First-principles data

## SrYRu2Si2 (space group P4mm), in the unit cell of LaYRu2Si2
PBEsol+DMFT results
Sommerfeld coefficient: 11.514 mJ/(mol K²)

## NaSmSe2 (space group R-3m)
r2SCAN+rVV10 results
vibrational entropy S_vib at T = 50 K: 18.8 J/(mol K)
vibrational entropy S_vib at T = 100 K: 58.4 J/(mol K)
vibrational entropy S_vib at T = 200 K: 117.2 J/(mol K)
vibrational entropy S_vib at T = 298 K: 155.2 J/(mol K)
vibrational entropy S_vib at T = 600 K: 223.6 J/(mol K)
vibrational entropy S_vib at T = 1000 K: 274.4 J/(mol K)

## CaIn (space group I4/mmm)
r2SCAN results
distance to the convex hull: 0.0 meV/atom
E_coh: 2.83 eV atom⁻¹
DOS at the Fermi level: 0.39 per eV per atom
unrenormalized Sommerfeld coefficient γ0: 1.86 mJ/(mol K²)
density: 4.55 g cm⁻³

## CoNiAgIr (space group Pmm2)
PBEsol+DMFT results
Sommerfeld coefficient: 61.76 mJ/(mol K²)

## Mg2Ni4Ga3 (space group Cmce)
r2SCAN results
distance to the convex hull: 63 meV/atom
E_coh: 3.70 eV atom⁻¹
DOS at the Fermi level: 0.45 per eV per atom
unrenormalized Sommerfeld coefficient γ0: 9.63 mJ/(mol K²)
density: 6.56 g cm⁻³

## cobalt distannide (CoSn2) (space group I4/mcm)
r2SCAN results
constant-pressure heat capacity at 300 K: 75.6 J/(mol K)
specific heat (300 K): 0.255 J/(g K)
electronic part of the specific heat: 0.6 J/(mol K)

## Ni6Sb2P (space group P-62m)
r2SCAN results
distance to the convex hull: 111 meV/atom
E_coh: 4.24 eV atom⁻¹
DOS at the Fermi level: 0.67 per eV per atom
unrenormalized Sommerfeld coefficient γ0: 14.22 mJ/(mol K²)
density: 8.62 g cm⁻³
E_form (SOC): -0.195 eV atom⁻¹

## NaV2Br8 (space group C2/m)
r2SCAN+U+rVV10 results
distance to the convex hull: 109 meV/atom
DOS at the Fermi level: 0.29 per eV per atom
unrenormalized Sommerfeld coefficient γ0: 7.5 mJ/(mol K²)
density: 3.53 g cm⁻³

## Mn2FeAl (space group Pmm2)
r2SCAN results
distance to the convex hull: 42 meV/atom
E_coh: 3.82 eV atom⁻¹
DOS at the Fermi level: 0.53 per eV per atom
unrenormalized Sommerfeld coefficient γ0: 5.00 mJ/(mol K²)
density: 6.03 g cm⁻³

## ZrAg4 (space group I4/m)
r2SCAN results
distance to the convex hull: 28 meV/atom
E_coh: 3.45 eV atom⁻¹
DOS at the Fermi level: 0.37 per eV per atom
unrenormalized Sommerfeld coefficient γ0: 4.40 mJ/(mol K²)
density: 9.67 g cm⁻³

## ScMg2Ag6 (space group C2/c)
r2SCAN results
distance to the convex hull: 59 meV/atom
E_coh: 2.88 eV atom⁻¹
DOS at the Fermi level: 0.40 per eV per atom
unrenormalized Sommerfeld coefficient γ0: 8.46 mJ/(mol K²)
density: 7.55 g cm⁻³

## Co3Se2 (space group Cmcm)
PBEsol+DMFT results
Sommerfeld coefficient: 20.460 mJ/(mol K²)

## Sc2IrCu (space group Fm-3m)
r2SCAN results
lowest optical-branch frequency at the BZ center (negative for an imaginary mode): 104.6 cm-1
average linear thermal expansion coefficient at 300 K: 10.36 ppm/K
average Grüneisen parameter at 300 K: 1.782
Cp (300 K): 97.28 J/(mol K)
entropy at 298.15 K: 141.04 J/(mol K)

## Y2FeNi (space group Amm2)
r2SCAN results
distance to the convex hull: 85 meV/atom
E_coh: 4.50 eV atom⁻¹
DOS at the Fermi level: 0.62 per eV per atom
unrenormalized Sommerfeld coefficient γ0: 5.84 mJ/(mol K²)
density: 5.69 g cm⁻³

## LaCu3Ti4O12 (space group Im-3)
r2SCAN+U results
distance to the convex hull: 30 meV/atom
DOS at the Fermi level: 0.30 per eV per atom
unrenormalized Sommerfeld coefficient γ0: 14.0 mJ/(mol K²)
density: 5.68 g cm⁻³

## RbBa4O4 (space group I4/m)
a learned potential, quasi-harmonic to first order, at constant pressure, without any electrons' part, on a structure that the potential relaxed and DFT didn't results
heat capacity at constant pressure at 300 K by a learned potential: 216.0 J/(mol K)

## NiAgIn4 (space group P4/mmm)
PBEsol+DMFT results
Sommerfeld coefficient: 5.364 mJ/(mol K²)

## Cd2SnCuO4 (space group Imm2)
PBEsol+DMFT results
remark: doubtful: the result may have an error that comes from the set-up or the analysis
Sommerfeld coefficient: 6.888 mJ/(mol K²)

## ZrCo6Si6 (space group P6/mmm)
r2SCAN results
distance to the convex hull: 120 meV/atom
E_coh: 5.23 eV atom⁻¹
DOS at the Fermi level: 0.38 per eV per atom
unrenormalized Sommerfeld coefficient γ0: 11.8 mJ/(mol K²)
density: 6.65 g cm⁻³

## ZrCrMn (space group Imma)
r2SCAN results
distance to the convex hull: 48 meV/atom
E_coh: 4.17 eV atom⁻¹
DOS at the Fermi level: 0.86 per eV per atom
unrenormalized Sommerfeld coefficient γ0: 6.09 mJ/(mol K²)
density: 6.63 g cm⁻³

## Sc8IrGa3 (space group P63mc)
r2SCAN results
distance to the convex hull: 0.0 meV/atom
E_coh: 4.65 eV atom⁻¹
DOS at the Fermi level: 0.12 per eV per atom
unrenormalized Sommerfeld coefficient γ0: 3.2 mJ/(mol K²)
density: 5.14 g cm⁻³
E_form (SOC): -0.657 eV atom⁻¹

## Ba4Y2Cu5PdO14 (space group Pmmm)
r2SCAN results
distance to the convex hull: 17 meV/atom
E_coh: 5.11 eV atom⁻¹
DOS at the Fermi level: 0.23 per eV per atom
unrenormalized Sommerfeld coefficient γ0: 14.0 mJ/(mol K²)
density: 6.55 g cm⁻³

## amorphous tin indium oxide (Sn0.59In0.41O1.795)
r2SCAN+rVV10 results
remark: a learned potential made the glass
vibrational entropy (300 K): 2.49 k_B per atom
zero-point energy: 65.6 meV/atom

## Na2TcPb (space group P-6m2)
PET-OMat, harmonic, at constant volume, on a structure that the potential relaxed and DFT didn't results
MLIP harmonic CV(298 K): 96.8 J/(mol K)

## Sn3As4 (space group P-43m)
r2SCAN+rVV10, harmonic, at constant volume results
r2SCAN harmonic phonon heat capacity at 298 K: 166.6 J/(mol K)

## Ga3Sn (space group I4/mmm)
r2SCAN results
distance to the convex hull: 197 meV/atom
E_coh: 2.75 eV atom⁻¹
DOS at the Fermi level: 0.41 per eV per atom
unrenormalized Sommerfeld coefficient γ0: 3.84 mJ/(mol K²)
density: 6.59 g cm⁻³
E_form (SOC): 0.199 eV atom⁻¹

## HfNbMo6 (space group Amm2)
r2SCAN results
distance to the convex hull: 54 meV/atom
E_coh: 5.88 eV atom⁻¹
DOS at the Fermi level: 0.54 per eV per atom
unrenormalized Sommerfeld coefficient γ0: 10.16 mJ/(mol K²)
density: 10.72 g cm⁻³
E_form (SOC): -0.056 eV atom⁻¹

## MnOsSi2 (space group P21)
PBEsol+DMFT results
Sommerfeld coefficient: 17.920 mJ/(mol K²)

## Y4Al3 (space group P6/mmm)
r2SCAN results
distance to the convex hull: 105 meV/atom
E_coh: 4.21 eV atom⁻¹
DOS at the Fermi level: 0.71 per eV per atom
unrenormalized Sommerfeld coefficient γ0: 11.69 mJ/(mol K²)
density: 4.23 g cm⁻³

## CaMgAgAu (space group F-43m)
r2SCAN results
distance to the convex hull: 68 meV/atom
E_coh: 2.99 eV atom⁻¹
DOS at the Fermi level: 0.42 per eV per atom
unrenormalized Sommerfeld coefficient γ0: 4.00 mJ/(mol K²)
density: 7.28 g cm⁻³
E_form (SOC): -0.468 eV atom⁻¹

## NiPtP4 (space group P21/c), element: Pt
HSE06, harmonic, at constant volume results
harmonic vibrational specific heat Cv at T = 298 K calculated with HSE06: 121.8 J/(mol K)

## HfNiRhSn (space group F-43m)
r2SCAN results
distance to the convex hull: 90 meV/atom
E_coh: 5.54 eV atom⁻¹
DOS at the Fermi level: 0.61 per eV per atom
unrenormalized Sommerfeld coefficient γ0: 5.72 mJ/(mol K²)
density: 11.85 g cm⁻³
E_form (SOC): -0.614 eV atom⁻¹